Computed values

[r2SCAN meta-GGA] hafnium aluminum nitride Hf2AlN (space group R-3m): atomic volume = 16 Å3/atom
[r²SCAN with HSE06 band edges] Ag2ZnSiS4 (space group Pc), Zn monovacancy, under the most favorable growth conditions for the defect (remark: further charges may be stable): E_form (EF at midgap) = 0.30 eV
[r2SCAN meta-GGA] Lu-Ag compound LuAg2 (space group I4/mmm): reflectance trough wavelength = 580 nm, R at the reflectance dip = 43 %
[r²SCANh] SrMgSnSe4 (space group Fdd2): computed min. direct gap = 3.02 eV
[r²SCAN+U] olivine-type CaMnSiO4: compression modulus = 110 GPa
[PBEsol+DMFT] SrNi2Ga2 (space group Fddd): largest paramagnetic-state d-shell local moment at long times = 0.055 μ_B, instantaneous d-shell moment (maximum over sites) = 0.966 μ_B, m*/m_band = 1.168
[r²SCAN+rVV10] CaRuCl6 (space group C2/m): valence-band separation Ev1 − Ev2 within the VBM spin channel = 0.52 eV
[r2SCAN meta-GGA] V2SiO5 (space group P-1) (remark: the magnetic order is undecided): largest atomic magnetic moment = 1.47 μ_B, saturation magnetization = 0.00 T, energy advantage of parallel spin alignment over the best alternative arrangement = -33 meV per magnetic atom